Computed values

compound; space group; case; functional; remark; result; measured
TaV2Ir3Rh3Zn3; Imm2; -; DFT (r2SCAN); -; "theoretical density 13.61 g/cm3; average distance from each atom to its closest neighbor 2.611 Å; cell length a 4.036 Å; b 12.09 Å; c lattice constant 6.821 Å; Ta–neighbour distance averaged over the 12 closest atoms 2.738 Å"; -
PdTeO3; P21/m; -; hybrid DFT (HSE06); -; "high-frequency dielectric constant ε∞ 4.81; RI 2.19; birefringence δ 0.074; sub-bandgap reflectance 0.140; electronic polarisability 10.1 Å³ per formula unit"; -
platinum thorium telluride PtTh3Te2; C2/m; -; r2SCAN+rVV10; -; volume per atom 30.7 A^3/atom; -
RbLi2TeI; I4mm; -; r2SCAN+rVV10; -; E_form -1.33 eV/atom; -
Tl4PuO5; I4/m; -; DFT (r2SCAN); -; "ab-plane effective electron mass 12 m₀; electron effective mass along c 2.8 m₀"; -
GaN(11-20) [P63mc] on top of P(010) [Cmce]; -; -; r2SCAN+rVV10; -; "W_sep 0.47 J m⁻²; shortest interatomic distance across the interface 2.74 Å; interface dipole (ID) 0.37 eV"; -
scandium orthoniobate; Pnc2; -; DFT (r2SCAN); without LO-TO splitting; highest Γ-point phonon frequency 844 cm⁻¹; -
La-Ru-In compound La9Ru4In5; I4/mmm; -; DFT (r2SCAN); -; "mean Bader effective charge QB of La 1.10 e; mean Bader effective charge QB of Ru -1.36 e; mean Bader effective charge QB of In -0.89 e"; -
dinickel boride; I4/mcm; +1.2% uniaxial strain along [001]; HISS; -; minimum optical phonon frequency ω_min at the Γ point (imaginary modes negative) 136.8 cm⁻¹; -
cesium zinc bismuth bromide CsZnBiBr6; P312; -; SOGGA; -; E_form -1.14 eV/atom; -
Y8BiSb3Te4; R-3m; -; r2SCAN+rVV10; -; "centre of gravity of the occupied Sb 5s states with respect to the Fermi energy -10.04 eV; number of electrons in occupied 5p states per Sb atom 3.9; centre of gravity of the occupied Sb 5p states with respect to the Fermi energy -3.10 eV; number of electrons in occupied 5s states per Te atom 1.6; centre of gravity of the occupied Te 5s states with respect to the Fermi energy -12.78 eV; number of electrons in occupied 5p states per Te atom 4.6"; -
strontium cerium phosphide SrCeP2; R-3m; -; r2SCAN+rVV10; -; "elastic stiffness constant C11 124 GPa; elastic stiffness constant C12 37.3 GPa; elastic stiffness constant C13 46.0 GPa; elastic stiffness constant C33 104 GPa; elastic stiffness constant C44 48.4 GPa; elastic stiffness constant C14 15.1 GPa"; -
MnOF; Pm; -; r2SCAN+U; -; "spontaneous magnetization 0.70 T; electron spin polarisation at εF 100 %"; -
V2AlC(0001) [P63/mmc] on top of K3Sb(0001) [P63/mmc]; -; -; r2SCAN+rVV10; -; "shortest interatomic distance across the interface 3.00 Å; interface dipole (ID) 2.98 eV"; -
Rb4TlSbCl12; P4/mmm; -; r2SCAN+rVV10; -; "theoretical density 3.55 g/cm3; E_compound − E_competing phases -8 meV per atom; crystal binding energy relative to isolated atoms 2.95 eV/atom"; -
AgIn2PSe2; I-4m2; interstitial H (H_{i}), in the growth that favours it most; r2SCAN+rVV10 with HSE06 band edges; -; E_form (EF at midgap) 1.22 eV; -
C5H9O4PS; Pna21; -; r2SCAN+rVV10; -; "electron DOS mass mde 5.5 m₀; conduction band effective density of states Nc at room temperature 3.2e+20 cm⁻³; energy offset of the second conduction band from the first 0.00 eV; valence-band hole effective mass 14 m₀; density of states effective mass of holes 12 m₀; VB effective density of states at room temperature 1e+21 cm⁻³"; -
W-Ir-Pd compound W2Ir5Pd; Amm2; -; DFT (r2SCAN); -; E_form -0.26 eV/atom; -
calcium hafnium zirconium nitride CaHfZrN3; P3m1; -; DFT (r2SCAN); -; "shear elastic modulus 147 GPa; E 355 GPa"; -
AgAlCr4S8; F-43m; -; DFT (r2SCAN); -; volume per atom 18.3 A^3/atom; -
Sc2Rh5GeSi2; P4/mbm; -; DFT (r2SCAN); -; "mean Bader effective charge QB of Sc 1.68 e; mean Bader effective charge QB of Rh -0.96 e; mean Bader effective charge QB of Ge 0.14 e; mean Bader effective charge QB of Si 0.65 e"; -
SrV2(P2O7)2; P-1; at 600 K; r2SCAN+U; -; "median MFP of heat-carrying phonons 2.0 nm; thermal-conductivity-weighted median phonon group velocity 2.5 km s⁻¹; median phonon scattering time for heat-carrying modes 0.85 ps"; -
PtCl3I; C2/m; -; HSE06+D3(BJ); -; theoretical direct band gap 1.358 eV; -
Si(100) [Fd-3m] on a Ge(100) [Fd-3m] substrate, lattice match 2; -; -; r2SCAN+rVV10; -; valence band discontinuity ΔEv (positive if higher in the film) -0.74 eV; the interface of Ge with Si: valence band offset = 0.17 eV (in size, disordered overlayer deposited at room temperature, same for both growth sequences)
Sr2IrPtN; P4/mmm; -; DFT (r2SCAN); -; "abs. cross section per particle volume (small sphere in water, 400–700 nm) 21 μm²/μm³; abs. cross section per particle volume (small sphere in water, 700–1350 nm) 5.4 μm²/μm³"; -
plutonium monosilicide; Pnma; -; DFT (r2SCAN); -; "R at λ = 450 nm 44 %; R at λ = 550 nm 42 %; R at λ = 633 nm 43 %; R at λ = 650 nm 43 %"; -
La2PtGa8; P4/mmm; -; DFT (r2SCAN); -; volume per atom 20.6 A^3/atom; -
Eu-Au-Al compound EuAuAl; Pnma; -; DFT (r2SCAN); -; "magnitude of the Al quadrupole coupling constant 3.24 MHz; highest Al NQR frequency 0.893 MHz"; -
K3SbBr6; P21/c; 121Sb Mössbauer spectrum; r2SCAN+rVV10; -; "Sb Mössbauer isomer shift with respect to InSb -9.89 mm/s; nuclear quadrupole coupling constant of antimony -0.73 mm/s; zz component of the Sb electric-field-gradient tensor in its principal axis system 1.66 ×10²¹ V/m²; EFG asymmetry parameter η at the Sb site 0.44"; -
yttrium indium germanide YInGe2; P4/mmm; -; DFT (r2SCAN); -; E_form -0.42 eV/atom; -
Ti2CrNi9; P4/mmm; -; r2SCAN+SOC; -; spin magnetization μ₀M 0.21 T; -
scandium zinc silicide Sc2Zn6Si3; P-62m; -; DFT (r2SCAN); -; "real relative permittivity (n² − k²) at 633 nm 14; imaginary permittivity ε″ at 633 nm 30"; -